We ran HSE06 hybrid DFT on a neutral Cu interstitial in NaAgV2O4F4 (P2/c) (48-atom cell, from the pure elements) (remark: doubtful: it includes the strain energy of another functional's geometry) and found that its formation energy is 1.23 eV. When a neutral O-site vacancy (v_O) in IrO5V (C2/c) (Wyckoff position 4e at (0, 0.95, 0.25), O-rich limit) is calculated with r2SCAN meta-GGA, the formation energy is 2.01 eV.